r2SCAN gives Ga2SiF6 [Fm-3m] a zz component of the Ga electric-field-gradient tensor in its principal axis system of 0.00 ×10²¹ V/m², a zz component of the Si electric-field-gradient tensor in its principal axis system of 0.00 ×10²¹ V/m², a zz component of the F electric-field-gradient tensor in its principal axis system of 10.0 ×10²¹ V/m² and a η_Q(F) of 0.00.